First-principles data

fergusonite LaNbO₄ (space group C2/c), Nb interstitial (Nbᵢ) by r²SCAN with HSE06 band edges → number of unpaired electrons in the +5 charge state 0.00, number of unpaired electrons in the +4 charge state 1, number of unpaired electrons in the +3 charge state 0.00, number of unpaired electrons in the +2 charge state 1, number of unpaired electrons in the +1 charge state 0.00, number of unpaired electrons in the 0 charge state 1
CuGeO₃ (space group Pbam) by r²SCAN+U → formation enthalpy -1.46 eV/atom
FeInTeO6 (space group P42nm), at 300 K by r²SCAN+U → lattice thermal conductivity along the a axis 14 W/mK, b-axis lattice thermal conductivity 14 W/mK, phonon thermal conductivity parallel to c 14 W/mK
stannite-type Cu₂S₄SiZn by r2SCAN → elastic shear modulus 39 GPa, Young's modulus 101 GPa
MgNi2Te3 (space group P6322), +0.8% biaxial strain in the (0001) plane by HISS → DOS within ~0.4 eV of EF 0.386 states/eV per atom, strain energy 0.923 meV atom⁻¹, average of the two in-plane principal stresses (tension taken as positive) 0.945 GPa
Pt₃RhSr₂Zn₄ (space group P4̄m2) by r2SCAN → hyperbolic window width 0.00 eV, absorptive part ε2 of the interband dielectric function averaged from 800 to 2500 nm 34
AuCu3-type LaTl₃ by r2SCAN → elastic shear modulus 21.6 GPa, Young's modulus 56.6 GPa, Poisson's ratio ν 0.31, crystallographic density Dx 10.9 g/cm^3, modulus of hydrostatic compression 50.4 GPa, Ranganathan–Ostoja-Starzewski anisotropy index 0.16
BiO₆SbSr (space group P3̄1c), 300 K by r2SCAN → median group velocity of heat-carrying phonons along the direction of lowest thermal conductivity 1.5 km/s, median relaxation time τ of the heat carriers in the most thermally resistive direction 18 ps